Calculated properties

According to DFT-r2SCAN, the (100) surface of Ca3YTi4O12 in Pm (ending in 2 O over O) has a work function of 2.94 eV. According to DFT-r2SCAN, the (103) surface of CuSnIrS4 in Imma (ending in 2 S over Cu, SnIr2 and 2 S) has a work function of 5.04 eV. According to v2-sregTM, the (10-11) surface of Pd3 Te4 in R-3m (film 3.5 angstroms in thickness) (remark: doubtful) has a work function of 4.96 eV. At the DFT-r2SCAN level, the (01-12) surface of Co3 Sn2 in R-3m shows a work function of 4.46 eV. At the DFT-r2SCAN level, the (310) surface of N2 Ta1 Zr3 in Cmcm shows a work function of 3.72 eV. At the DFT-r2SCAN level, the (010) surface of Y2GaSe in Cmcm shows a work function of 3.10 eV. According to DFT-r2SCAN, the (100) surface of Ge1 Ru1 Tm1 in Pnma (Tm termination above Ru) has a work function of 2.83 eV. At the DFT-r2SCAN level, the (100) surface of Ru5PdGa6 in Immm shows a work function of 4.74 eV.